Computed values

| Compound | Space group | System | Theory | Remark | E_f [eV] |
|---|---|---|---|---|---|
| Mg2Ni3Si | R-3m, no. 166 | neutral Mg on the Ni site (MgNi), 24-atom cell, from the pure elements | PET-OMat-S (machine-learned potential) | - | 1.50 |
| Ba2TiNbO6 | Fm-3m, no. 225 | neutral Ba vacancy defect (VBa), 40-atom cell, from the pure elements | DFT-r2SCAN | - | 4.03 |
| Fr2PtH4 | I4/mmm, no. 139 | neutral H vacancy defect (VH), 28-atom cell, from the pure elements | r²SCAN+rVV10 | - | 1.46 |
| Mg3Y4Ru2 | P2/m, no. 10 | neutral Mg on the Ru site (MgRu), 36-atom cell, from the pure elements | DFT-PBEsol | - | 0.81 |
| Li2Mo3Te4 | P-1, no. 2 | neutral Te vacancy defect (VTe), Te-rich | DFT-r2SCAN | - | 2.47 |
| Nb2RhCo | P4/mmm, no. 123 | neutral Co vacancy defect (VCo), 32-atom cell, from the pure elements | DFT-PBEsol | - | 2.00 |
| Ba2AgO6I | R-3, no. 148 | neutral Ag on the I site (AgI), 40-atom cell, from the pure elements | r²SCAN+D3(BJ)-ATM | doubtful | 4.69 |
| Hf3FeCo2 | P-3m1, no. 164 | neutral Fe on the Hf site (FeHf) (next to 7 Co and 1 Fe), 36-atom cell, from the pure elements | DFT-PBEsol | - | 1.39 |
| Sr3La3Si4 | C2, no. 5 | neutral Sr vacancy defect (VSr) (12-fold site), 30-atom cell, from the pure elements | r²SCAN+SOC | doubtful: it includes the strain energy of another functional's geometry | 1.75 |
| PtCu8 | I4/mmm | neutral O interstitial, 27-atom cell, from the pure elements | DFT-r2SCAN | - | 0.13 |
| LaHfNO2 | I212121, no. 24 | neutral N vacancy defect (VN), 30-atom cell, from the pure elements | optPBE-vdW | doubtful: it includes the strain energy of another functional's geometry | 4.48 |
| Ba2MgAu4Ge3 | P-4m2, no. 115 | neutral Au on the Ge site (AuGe) (4-fold site), 30-atom cell, from the pure elements | DFT-r2SCAN | - | 0.24 |
| Ga4Al2PAs5 | Pm, no. 6 | neutral As vacancy defect (VAs) (site 5 of 5), 24-atom cell, from the pure elements | WC | doubtful: it includes the strain energy of another functional's geometry | 3.51 |
| ordered InP0.875Sb0.125 | R3m, no. 160 | neutral interstitial Cu atom (Cu(i)), 48-atom cell, from the pure elements | MACE-MPA-0+D3(BJ) (machine-learned potential) | - | 1.06 |
| V5W3O20 | P1, no. 1 | neutral W vacancy defect (Va(W)), site 1a at 0.99 0.5 0.5, W-rich | r²SCAN+U | - | 8.58 |
| Ba2Ag3In4Ga | P-4m2, no. 115 | neutral Ag vacancy defect (VAg) (4-fold site), 30-atom cell, from the pure elements | DFT-PBEsol | doubtful: it relaxed to a cell whose proportions differ from the given one's by over 8% | 0.58 |